Simulation summary

formula; symmetry; case; theory; remark; result
LaRu2Zn2B; P4/mmm; -; DFT (r2SCAN); -; "ΔE_hull 0.0 meV/atom; cohesive energy per atom 4.70 eV/atom; DOS at EF 0.44 per eV per atom; band-structure Sommerfeld coefficient γ_band 6.18 mJ/(mol K²); density 8.17 g/cc"
TiVFe4; F-43m; -; DFT (r2SCAN); -; "ΔE_hull 91 meV/atom; cohesive energy per atom 4.75 eV/atom; DOS at EF 1.18 per eV per atom; band-structure Sommerfeld coefficient γ_band 16.74 mJ/(mol K²); density 6.88 g/cc"
cesium platinum oxide (Cs2Pt3O8); C2/m, monoclinic; -; DFT (r2SCAN); -; "heat capacity at constant volume (50 K) 68 J/(mol K); heat capacity at constant volume (100 K) 120 J/(mol K); heat capacity at constant volume (200 K) 202 J/(mol K); heat capacity at constant volume (298 K) 251 J/(mol K); heat capacity at constant volume (600 K) 302 J/(mol K); heat capacity at constant volume (1000 K) 316 J/(mol K)"
full-Heusler LiIrGa2; -; -; PET-OMAD-S (machine-learned potential); -; "lowest zone-centre optic mode frequency (negative when imaginary) 144.9 cm⁻¹; direction-averaged CLTE at room temperature 13.86 ppm/K; macroscopic Grüneisen parameter at room temperature 1.901; Cp at room temperature 93.56 J/(mol K); entropy S at T = 298.15 K 131.12 J/(mol K)"
Fe2Co; Cmmm; -; DFT (r2SCAN); -; "heat capacity at constant volume (50 K) 7.2 J/(mol K); heat capacity at constant volume (100 K) 32.7 J/(mol K); heat capacity at constant volume (200 K) 59.1 J/(mol K); heat capacity at constant volume (298 K) 67.2 J/(mol K); heat capacity at constant volume (600 K) 72.9 J/(mol K); heat capacity at constant volume (1000 K) 74.1 J/(mol K)"
amorphous W64Ni36; -; -; DFT (r2SCAN); "a learned potential made the glass; some cells are partly ordered"; "S_vib(300 K) 4.26 k_B per atom; zero-point energy (ZPE) 29.4 meV/atom"
strontium calcium palladium silicide (SrCaPdSi3); Fmmm, orthorhombic; -; DFT (r2SCAN); -; "ΔE_hull 14 meV/atom; cohesive energy per atom 4.37 eV/atom; DOS at EF 0.33 per eV per atom; band-structure Sommerfeld coefficient γ_band 4.68 mJ/(mol K²); density 4.00 g/cc"
MnP4; Cc; -; DFT (r2SCAN); -; "lattice vibrational entropy at 50 K 1.5 J/(mol K); lattice vibrational entropy at 100 K 11.5 J/(mol K); lattice vibrational entropy at 200 K 48.5 J/(mol K); lattice vibrational entropy at 298 K 84.0 J/(mol K); lattice vibrational entropy at 600 K 160.5 J/(mol K); lattice vibrational entropy at 1000 K 222.0 J/(mol K)"
Ba2ZnMoO6; Fm-3m; -; DFT-PBEsol; -; "lowest zone-centre optic mode frequency (negative when imaginary) 105.5 cm⁻¹; direction-averaged CLTE at room temperature 11.26 ppm/K; macroscopic Grüneisen parameter at room temperature 1.845; Cp at room temperature 209.3 J/(mol K); entropy S at T = 298.15 K 243.9 J/(mol K)"
Y2Ni2S5; Cmc21; -; PET-OMat, harmonic, at constant volume, on a structure that the potential relaxed and DFT didn't; -; lattice specific heat Cv at 298 K (harmonic phonons, ML potential) 207.0 J/(mol K)
tantalum nitride (Ta5N6); P63/mcm, hexagonal; -; DFT (r2SCAN); -; "ΔE_hull 18 meV/atom; cohesive energy per atom 7.54 eV/atom; DOS at EF 0.35 per eV per atom; band-structure Sommerfeld coefficient γ_band 9.1 mJ/(mol K²); density 13.53 g/cc; ΔHf (incl. SOC) -1.301 eV/atom"
intermetallic Sr8RhPt2; C2/m, monoclinic; -; DFT (r2SCAN); -; "ΔE_hull 19 meV/atom; cohesive energy per atom 3.29 eV/atom; DOS at EF 0.45 per eV per atom; band-structure Sommerfeld coefficient γ_band 11.6 mJ/(mol K²); density 4.62 g/cc; ΔHf (incl. SOC) -0.427 eV/atom"
Co6ZnGaSn4; P6/mmm; on the lattice of Co6ZnGaGe4; PBEsol+DMFT; -; coefficient of the T-linear term in the electronic heat capacity 37.03 mJ/(mol K²)
InSb2Te4; Cmcm; -; r²SCAN+rVV10; -; "ΔE_hull 103 meV/atom; cohesive energy per atom 2.73 eV/atom; DOS at EF 0.38 per eV per atom; band-structure Sommerfeld coefficient γ_band 6.30 mJ/(mol K²); density 6.44 g/cc; ΔHf (incl. SOC) -0.119 eV/atom"
PdSn4 with Au substituted for 1 of the 4 Pd atoms and Ga for 2 of the 16 Sn atoms; -; -; DFT (r2SCAN); -; "relative formation volume ΔVf/V_elements -3.08 %; formation enthalpy ΔHf -0.195 eV/atom; energy above competing phases 0.028 eV/atom"
strontium platinum copper phosphide (Sr2Pt4CuP3); P-4m2, tetragonal; -; DFT (r2SCAN); -; "ΔE_hull 108 meV/atom; cohesive energy per atom 4.88 eV/atom; DOS at EF 0.40 per eV per atom; band-structure Sommerfeld coefficient γ_band 9.4 mJ/(mol K²); density 10.3 g/cc; ΔHf (incl. SOC) -0.827 eV/atom"
ZrNb2N; P4/nmm; -; PBEsol+DMFT; -; coefficient of the T-linear term in the electronic heat capacity 5.624 mJ/(mol K²)
MoVSSe3; P3m1, trigonal; -; PBEsol+DMFT; -; coefficient of the T-linear term in the electronic heat capacity 14.634 mJ/(mol K²)
intermetallic Sm2Ni2In; Cmmm, orthorhombic; -; DFT (r2SCAN); -; "DOS at EF 0.56 per eV per atom; band-structure Sommerfeld coefficient γ_band 6.55 mJ/(mol K²); density 8.34 g/cc"
MgAl2SiN4; I-42m, tetragonal; -; DFT (r2SCAN); -; "lattice vibrational entropy at 50 K 0.8 J/(mol K); lattice vibrational entropy at 100 K 8.8 J/(mol K); lattice vibrational entropy at 200 K 41.6 J/(mol K); lattice vibrational entropy at 298 K 80.8 J/(mol K); lattice vibrational entropy at 600 K 184.8 J/(mol K); lattice vibrational entropy at 1000 K 277.6 J/(mol K)"
intermetallic VFe14Ir; Cmmm, orthorhombic; -; DFT (r2SCAN); -; "ΔE_hull 0.0 meV/atom; cohesive energy per atom 4.91 eV/atom; DOS at EF 0.52 per eV per atom; band-structure Sommerfeld coefficient γ_band 19.7 mJ/(mol K²); density 8.83 g/cc; ΔHf (incl. SOC) -0.089 eV/atom"
titanium indium aluminum nitride (Ti4InAlN2); P-6m2, hexagonal; -; DFT (r2SCAN); -; "ΔE_hull 6 meV/atom; cohesive energy per atom 5.53 eV/atom; DOS at EF 0.48 per eV per atom; band-structure Sommerfeld coefficient γ_band 9.12 mJ/(mol K²); density 5.48 g/cc"
Ni7GaSb2As2; I4/mmm, tetragonal; -; DFT (r2SCAN); -; "ΔE_hull 61 meV/atom; cohesive energy per atom 4.09 eV/atom; DOS at EF 0.34 per eV per atom; band-structure Sommerfeld coefficient γ_band 9.5 mJ/(mol K²); density 7.98 g/cc; ΔHf (incl. SOC) -0.235 eV/atom"
chromium vanadium oxide (CrVO5); Pnma, orthorhombic; -; r²SCAN+U; -; "heat capacity at constant volume (50 K) 18.2 J/(mol K); heat capacity at constant volume (100 K) 51.8 J/(mol K); heat capacity at constant volume (200 K) 98.7 J/(mol K); heat capacity at constant volume (298 K) 123.9 J/(mol K); heat capacity at constant volume (600 K) 156.1 J/(mol K); heat capacity at constant volume (1000 K) 167.3 J/(mol K)"
cobalt selenide (CoSe); I4/m, tetragonal; -; PBEsol+DMFT; -; coefficient of the T-linear term in the electronic heat capacity 6.334 mJ/(mol K²)
yttrium vanadium germanide (YVGe); P4/nmm, tetragonal; (100) surface plane, 5.8 Å film; PBEsol+DMFT; -; coefficient of the T-linear term in the electronic heat capacity 22.596 mJ/(mol K²)
intermetallic Y2Fe15Al2; R-3m, rhombohedral; -; DFT (r2SCAN); -; "ΔE_hull 60 meV/atom; cohesive energy per atom 4.54 eV/atom; DOS at EF 0.61 per eV per atom; band-structure Sommerfeld coefficient γ_band 27.2 mJ/(mol K²); density 6.67 g/cc"
K2GeAs2; Ibam; -; r²SCAN+rVV10; -; "heat capacity at constant volume (50 K) 53.0 J/(mol K); heat capacity at constant volume (100 K) 91.5 J/(mol K); heat capacity at constant volume (200 K) 114.0 J/(mol K); heat capacity at constant volume (298 K) 119.5 J/(mol K); heat capacity at constant volume (600 K) 123.5 J/(mol K); heat capacity at constant volume (1000 K) 124.0 J/(mol K)"
zinc vanadium nitride (ZnVN2); Pna21, orthorhombic; double counting: fixed, bands: pbesol, kelvin: 600; PBEsol+DMFT at 600 K with a fixed double counting; -; "percentage of magnetic-ion-derived states at the poorer edge of the DMFT gap Eg, reported as 0 if Eg is zero or set by a wide band 0.00 %; electronic heat capacity coefficient by DMFT 25.2 mJ/(mol K²)"
barium magnesium tin sulfide (Ba2MgSnS5); Cmc21, orthorhombic; -; r²SCAN+rVV10; -; "heat capacity at constant volume (50 K) 70.2 J/(mol K); heat capacity at constant volume (100 K) 136.8 J/(mol K); heat capacity at constant volume (200 K) 191.7 J/(mol K); heat capacity at constant volume (298 K) 207.9 J/(mol K); heat capacity at constant volume (600 K) 220.5 J/(mol K); heat capacity at constant volume (1000 K) 223.2 J/(mol K)"
palladium gallium phosphide (Pd6Ga2P); P-62m, hexagonal; -; DFT (r2SCAN); -; "ΔE_hull 0.0 meV/atom; cohesive energy per atom 4.36 eV/atom; DOS at EF 0.33 per eV per atom; band-structure Sommerfeld coefficient γ_band 7.11 mJ/(mol K²); density 10.26 g/cc"
intermetallic MgRhCuSn; F-43m, cubic; -; DFT (r2SCAN); -; "ΔE_hull 89 meV/atom; cohesive energy per atom 3.90 eV/atom; DOS at EF 0.39 per eV per atom; band-structure Sommerfeld coefficient γ_band 3.64 mJ/(mol K²); density 8.19 g/cc; ΔHf (incl. SOC) -0.318 eV/atom"